Calculated properties

Q: What does PBE0 give for tetragonal AsGaIn2Sb2 (space group I-4m2)?
A: The conventional cell volume is 366.4 Å³, the number of atoms in the cell is 12 and the volume per atom is 30.53 Å³.